First-principles data

Task: estimate the r2SCAN meta-GGA result for trigonal Zr₃₀CoIn₄CBi₁₈ (space group No. 157).
Answer: cell volume V (54 atoms) 1224 Å³ and volume per atom 22.67 Å³

Q: What does r2SCAN meta-GGA give for Zr2AuAg (space group I4/mmm)?
A: The conventional cell volume is 155.8 Å³ and the number of atoms in the cell is 8.